Simulation summary

the RPA on parting layers (on PBEsol's orbitals, with r2SCAN's spacing and relaxation) gives LiSO3F (space group C2/m) an ACFDT-RPA exfoliation energy E_exf of 8.0 meV/Å^2.